LiInP2O7 (P21) | r2SCAN | single-crystal elastic constant C11: 115 GPa | single-crystal elastic constant C12: 39.6 GPa | single-crystal elastic constant C13: 46.8 GPa | single-crystal elastic constant C22: 112 GPa | single-crystal elastic constant C23: 50.2 GPa | single-crystal elastic constant C33: 116 GPa
BaLaPd4Sn2 (P-6m2) | r2SCAN | single-crystal elastic constant C11: 129 GPa | single-crystal elastic constant C12: 59.9 GPa | single-crystal elastic constant C13: 41.4 GPa | single-crystal elastic constant C33: 78.0 GPa | single-crystal elastic constant C44: 18.8 GPa